NaSr4Fe10P10 (I4/m)
functional: GGA-PBE
cell volume: 819.5 Å³
number of formula units Z: 2
volume per atom: 16.39 Å³